Calculated properties

Q: What does DFT (r2SCAN) give for orthorhombic SrCa2IrO5 [No. 71]?
A: The shear modulus G is 63.2 GPa, the modulus of elasticity is 165 GPa, the Poisson's ratio (μ) is 0.30, the crystallographic density D_x is 6.03 g cm⁻³, the bulk modulus (K) is 138 GPa and the elastic anisotropy index Aᵁ is 2.8.

Task: estimate the r2SCAN+U result for Co3Al2Si3O12 [Ia-3d].
Answer: shear modulus G 94.9 GPa, modulus of elasticity 244 GPa, Poisson's ratio (μ) 0.28, crystallographic density D_x 4.48 g cm⁻³, bulk modulus (K) 187 GPa and elastic anisotropy index Aᵁ 0.00

Task: estimate the DFT (r2SCAN) result for Ge3Si13 [P1].
Answer: single-crystal elastic constant C11 189 GPa, single-crystal elastic constant C12 47.4 GPa, single-crystal elastic constant C13 40.6 GPa, single-crystal elastic constant C22 182 GPa, single-crystal elastic constant C23 47.3 GPa and single-crystal elastic constant C33 189 GPa

Q: What does DFT (r2SCAN) give for rhombohedral SrYS2 [No. 166]?
A: The T_lum (film thickness 10 nm) is 90 %, the width of the hyperbolic region is 0.00 eV and the mean interband ε″ (800–2500 nm) is 3.6.

Task: estimate the DFT (r2SCAN) result for cubic MnRh3 [No. 221].
Answer: net spin moment 0.0 Bohr magnetons per atom

Q: What does DFT (r2SCAN) give for cubic Li2NiPdH6 [No. 225]?
A: The wavelength of the dip in reflectivity is 670 nm and the R_min at the reflectivity dip is 47 %.

Q: What does r2SCAN with HSE06 band edges give for a La monovacancy in monoclinic La4Al2O9 [No. 14] (crystallographic site 4e, x/a = 0.17, y/b = 0.63, z/c = 0.57) (remark: further charges may be stable)?
A: The unpaired-spin count for q = +2 is 1, the unpaired-spin count for q = +1 is 0.00, the unpaired-spin count for q = 0 is 1 and the unpaired-spin count for q = -3 is 0.00.

Q: What does MN15-L give for Ga2AlP2As [I-4m2]?
A: The hole effective mass (harmonic mean over directions) is 0.286 m₀.

Q: What does DFT (r2SCAN) give for orthorhombic BaSrCaFeO5 [No. 44]?
A: The density of states within about 0.4 eV of the Fermi energy is 0.192 states/eV per atom, the spin polarization near E_F is 84.45 %, the highest zone-center phonon frequency of the computed cell is 558.3 cm-1, the highest spin moment of any atom is 3.365 μB and the energy of mixing ΔE_mix (reference states: BaSr2FeO5 and BaCa2FeO5, both in space group Immm) is 9.587 meV/atom.

Task: estimate the GFN1-xTB (tight binding) result for monoclinic Ga2Al3As5 [No. 8] (external pressure of 4 GPa).
Answer: atomic volume 21 Å3/atom

Task: estimate the HSE06+SOC result for electrons in BaSrMgAsP [Cmc21].
Answer: S at carrier concentration 1e+18 cm⁻³ and T = 900 K -548 μV K⁻¹, S at carrier concentration 1e+19 cm⁻³ and T = 900 K -352 μV K⁻¹, S at carrier concentration 1e+20 cm⁻³ and T = 900 K -172 μV K⁻¹ and S at carrier concentration 1e+21 cm⁻³ and T = 900 K -81 μV K⁻¹

Task: estimate the DFT-PBEsol result for monoclinic Pb2Sn2HgSe5 [No. 8].
Answer: lowest optical phonon frequency at Γ (imaginary shown as negative) 22.14 cm-1

Q: What does DFT (r2SCAN) give for orthorhombic ScAu3 [No. 59]?
A: The imaginary part of the interband dielectric function at 3 eV is 11 and the imaginary part of the interband dielectric function at 5 eV is 9.1.

Q: What does r2SCAN+U shifted to the HSE06 gap give for trigonal LiLa2Fe2Po2O12 [No. 143]?
A: The calculated absorption edge offset above E_g is 0.33 eV, the direct absorption onset at α = 10 μm⁻¹ is 2.93 eV, the optical absorption coefficient for vertical transitions at a wavelength of 589 nm is 0.44 per μm and the ideal solar conversion efficiency of a 0.5 micron thick PV cell without phonon-assisted absorption is 14.7 %.

Task: estimate the DFT (r2SCAN) result for tetragonal CaTiPb2O6 [No. 99].
Answer: formation energy from the elements -2.2 eV atom⁻¹

Q: What does DFT (r2SCAN) give for cubic CaGaH5 [No. 216]?
A: The lowest optical phonon frequency at Γ (imaginary shown as negative) is -107.0 cm-1.